Calculated properties

monoclinic ZnBeS2 (Cm, no. 8) | DFT-r2SCAN | net moment 0.00 μB/formula unit
monoclinic LaScTcO6 (C2, no. 5) | DFT-r2SCAN | total spin moment 1.00 μB per formula unit
tetragonal Cs2RbMn2Cl7 (I4/mmm, no. 139) | r2SCAN+U+rVV10 | net magnetic moment 0.00 μB per formula unit
tetragonal Ta2NiBe2 (P4/mbm, no. 127) | DFT (LDA) | total magnetic moment 0.00 μB per formula unit
tetragonal YNbSi (P4/nmm, no. 129) | DFT-r2SCAN | net magnetic moment 0.67 μB per formula unit
Ti3TaSn2B4 (P-6m2) | DFT-PBE | total magnetic moment per formula unit 0.00 μB
MgInSi2Te6 (R3) | r2SCAN+rVV10 | total spin moment 0.00 μB per formula unit
hexagonal MgTi35 (P-6m2, no. 187) | DFT-r2SCAN | total magnetic moment per formula unit 0.00 μB
tetragonal SmPtSi (I41md, no. 109) | HISS (remark: other calculations of this phase find no net moment) | magnetic moment 5.29 μB per formula unit
rhombohedral Ti32CuC28 (R32, no. 155) | DFT-r2SCAN | net moment 0.00 μB/formula unit
CsK2YNb2O8 (P-3m1) | DFT-r2SCAN | magnetic moment per formula unit 0.00 μB
monoclinic LiLaGeSe4 (P21/m, no. 11) | DFT-PBEsol | total spin moment per formula unit 0.00 μB
tetragonal Ba2UMnS4O2 (I4/mmm, no. 139) | r2SCANh (remark: another spin order may be lower) | total magnetic moment 5.0 μB per formula unit
NbAgCo4 (F-43m) | BEEF-vdW (remark: doubtful) | total magnetic moment 4.20 μB per formula unit
tetragonal Cs2Mn4Zn2O7 (P42/mnm, no. 136) | DFT-r2SCAN | total magnetic moment 0.00 μB/formula unit
monoclinic Ni3Cu3Te (C2/m, no. 12) | DFT-r2SCAN (remark: the magnetic order is undecided) | magnetic moment per formula unit 0.62 μB
trigonal CsYMgCl6 (P312, no. 149) | DFT-r2SCAN | net moment per formula unit 0.00 μB
monoclinic PtCr2O8 (C2/m, no. 12) | r2SCAN+rVV10 | total spin moment 0.00 μB per formula unit
tetragonal Mn3FeCo2 (P4/mmm, no. 123) | DFT-r2SCAN (remark: another spin order may be lower) | net magnetisation per formula unit 14.01 μB
RbLuW2O8 (R-3) | DFT-HSE06 | total magnetic moment 0.00 μB per formula unit
rhombohedral Be2BO2N (R3m, no. 160) | DFT-PBE | total spin moment 0.00 μB per formula unit
LiMnPO4 (Pnma) | r2SCAN+U (remark: in its own antiferromagnetic order) | net moment 0.00 μB/formula unit
monoclinic RbTlPu2Cl8 (P2/m, no. 10) | r2SCAN+rVV10 | net magnetic moment 0.00 μB per formula unit
monoclinic BaCuCoF6 (C2, no. 5) | r2SCAN+U | magnetic moment 0.00 μB/formula unit
ErMnAl (Imma) | DFT-r2SCAN (remark: 4f moments left out) | net magnetic moment 0.00 μB per formula unit
rhombohedral LiPt2CuO6 (R32, no. 155) | AM05 | magnetic moment per formula unit 0.00 μB
tetragonal La2CoCu3Ge4 (P-4m2, no. 115) | DFT-r2SCAN | total spin moment 0.00 μB per formula unit
Li8Ag32AuF39 (P4) | DFT-r2SCAN | magnetic moment per formula unit 0.00 μB
monoclinic OsICl6 (C2/m, no. 12) | r2SCAN+rVV10 | magnetic moment per formula unit 0.00 μB
Hf3Pd4Bi4 (P-43m) | DFT-r2SCAN | net moment 0.00 μB/formula unit
CdFeC2O6 (R-3) | BEEF-vdW (remark: another spin order may be lower) | magnetic moment per formula unit 4.0 μB
rhombohedral europium(II) carbonate (R3m, no. 160) | LAK | magnetic moment per formula unit 7.0 μB